Q: What does r2SCAN+rVV10 give for Pb5GeSe6 (C2/m)?
A: The average Bader volume of Pb is 25.5 Å3, the average Bader volume of Ge is 19.5 Å3 and the average Bader volume of Se is 31.1 Å3.